{"compound": "Y2Zr3Ru2", "space_group": "C2/c, No. 15", "method": "r2SCAN meta-GGA", "conventional cell volume [Å³]": 649.3, "number of atoms in the cell": 28}
{"compound": "Zr2IrNi3Si4", "space_group": "P-4m2, No. 115", "method": "PET-OMat-S (machine-learned potential)", "conventional cell volume [Å³]": 141.7, "number of formula units Z": 1}